First-principles data

With r2SCAN, we obtain for Ta12Cr (R-3m) a volume of the unit cell (hexagonal axes) of 705.5 Å³ and a number of formula units Z of 3.